DFT results

WC predicts that the orthorhombic ordered Mg₁.₅Zn₁.₅Ga(110) surface (space group #63) (7.7-Å-thick slab) has a DOS near EF (about ±0.2 eV) of 0.367 states/eV per atom.